Computed values

[DFT (r2SCAN)] CuS (space group #166): unit cell volume (hexagonal axes) = 403.4 Å³, number of formula units Z = 12
[DFT-PBEsol] La2Au2CuPt3 (space group #8): unit cell volume (16 atoms) = 316.0 Å³
[DFT (r2SCAN)] Li2Si2O5 (space group C2): unit cell volume (18 atoms) = 211.5 Å³, volume per atom = 11.75 Å³
[DFT-PBEsol] Ba3Mg2Cu2Bi4 (space group P-3m1): unit cell volume (Z = 1) = 343.1 Å³
[r2SCAN+D3(BJ)] MgYPdAg (space group #216): unit cell volume = 313.2 Å³, number of atoms in the cell = 16, volume per atom = 19.58 Å³
[PET-OMat-S (machine-learned potential)] UCo5Si3 (space group #123): unit cell volume = 115.5 Å³, number of atoms in the cell = 9
[DFT (r2SCAN)] RuIrCu2Al2 (space group #42): unit cell volume = 323.4 Å³, number of formula units Z = 4
[r2SCAN+rVV10] MoSe (space group #12): unit cell volume = 479.5 Å³, number of atoms in the cell = 24, volume per atom = 19.98 Å³
[DFT-PBE] Zn2As2O7 (space group #12): unit cell volume (Z = 2) = 275.7 Å³
[r2SCAN+rVV10] body-centered cubic Ru: unit cell volume = 27.69 Å³, number of atoms in the cell = 2
[MACE-MPA-0+D3(BJ) (machine-learned potential)] Cu2InAlO4 (space group C2/m): unit cell volume = 192.4 Å³, number of formula units Z = 2, volume per atom = 12.02 Å³
[PET-MAD-S 1.6 (machine-learned potential)] HfZr2Nb2N5 (space group #160): unit cell volume (hexagonal axes, 30 atoms) = 346.5 Å³
[PET-OMat-S (machine-learned potential)] Pd2AgSn (space group #123): unit cell volume (Z = 1) = 69.94 Å³
[hybrid DFT (HSE06)] TiNb2RuN4 (space group #25): unit cell volume = 85.16 Å³, number of atoms in the cell = 8
[DFT (r2SCAN)] KBaVO4 (space group #62): unit cell volume (Z = 4) = 475.4 Å³
[rev-vdW-DF2] In3B3N4P2 (space group #38): unit cell volume (Z = 2) = 374.2 Å³, volume per atom = 15.59 Å³